Calculations on CrF3 in #167 with mTASK yield a magnetization M of 0.75 μB per atom.

With r²SCAN with spin–orbit coupling, we obtain for holes in Bi2Mg2Sr in #164 (remark: The undoped crystal's own electrons and holes change the coefficient by 10 μV/K or more up to 10¹⁸ per cm³ at 600 K and up to 10¹⁹ at 900 K, and the second set's often at heavier doping and lower temperature too. Those values hang on the gap, and on giving electrons and holes the same relaxation time. r2SCAN usually makes a gap too narrow. HSE06 gives these bands a gap of 0.50 eV) a max. power factor/τ (T = 300 K) of 3.9 ×10¹⁰ W/(m K² s), a max. power factor/τ (T = 600 K) of 11 ×10¹⁰ W/(m K² s) and a max. power factor/τ (T = 900 K) of 19 ×10¹⁰ W/(m K² s).

Calculations on electrons in Ba3YB9O18 in P63/m with r²SCAN with spin–orbit coupling yield a Seebeck coefficient S at room temperature and doping concentration 1e+18 cm⁻³ of -416 μV K⁻¹ and a Seebeck coefficient S at room temperature and doping concentration 1e+19 cm⁻³ of -223 μV K⁻¹.

Calculations on FeW3B3 in #63 with r2SCAN yield a mean W Bader volume of 12.8 Å^3, a mean Fe Bader volume of 9.6 Å^3 and a mean B Bader volume of 8.1 Å^3.

With r²SCAN+rVV10, we obtain for Ta2N(10-10) on Y2Ti2O7(100) (remark: this method failed a lab check: work of separation) an interface separation energy of 2.16 J/m2.

Calculations on Hf4ZrNi5 in P4/mmm with PET-OMat-S (machine-learned potential) (remark: without LO-TO splitting) yield a maximum zone-center phonon frequency (no LO-TO splitting) of 175 cm-1.

Calculations on Zn2AgCuRb2Se4 in #12 (-1.6% [100] uniaxial strain) with PBEsol yield a lowest ω_opt(Γ) (< 0 if imaginary) of 14.86 cm-1, an average electronic part of the relative permittivity of 5.861 and a directionally averaged long-wavelength refractive index of 2.421.

With r2SCAN, we obtain for In2Zn3Sc3 in #63 a density of states at the Fermi level of 0.67 per eV per atom.

With r2SCAN, we obtain for BaB4O7 in #31 an rms displacement of O along the a axis at 298 K of 0.062 Å, a u_rms(O) along b at 298 K of 0.064 Å and a u_rms of O along c at 298 K of 0.062 Å.

With r2SCAN, we obtain for IrPtZnAl in P4mm a density of states at the Fermi energy including spin-orbit interaction of 0.20 per eV per atom and an E_coh with spin-orbit coupling of 4.89 eV atom⁻¹.

With r²SCAN+rVV10, we obtain for La2Zr2O7(110) on As2Se3(010) an interface separation energy of 0.32 J/m2, a shortest interatomic distance across the interface of 2.64 Å and an interfacial dipole shift of -0.15 eV.

Calculations on CoMn8 in #139 with r2SCAN yield a Drude plasma frequency of 3.47 eV, an rms Fermi velocity ⟨v_F²⟩^(1/2) of 2.95 ×10⁵ m/s, a ρ0λ product of 13.4 ×10⁻¹⁶ Ω m², a lowest plasma frequency ωp of 3.16 eV, a largest principal value of ωp of 4.02 eV and a ρλ product along the best axis of 12.5 ×10⁻¹⁶ Ω m².

Calculations on the (111) face of WTa3 in #65 (top layer W, then Ta) with r2SCAN yield a WF of 4.55 eV.

Calculations on PtSnS3Se in #8 with optB88-vdW yield a volume of 23.0 Å3/atom.

With r2SCAN, we obtain for AlPSeS3 in #1 a pressure derivative of the band gap of -116 meV/GPa, a calculated V(dE_g/dV) of 2.84 eV, a calculated slope of the minimum direct gap vs. ln(V/V0) of 0.52 eV and a bulk modulus B of 24.4 GPa.

Calculations on Al2O3 in #166 with r2SCAN yield a density ρ of 3.12 g/cm³ and an E_coh of 6.17 eV atom⁻¹. Measurements on Al2O3 (alumina) find a density of 3.9 g/cm³. Measurements on Al2O3 (phase not stated) find a cohesive energy of 6.428 eV per atom.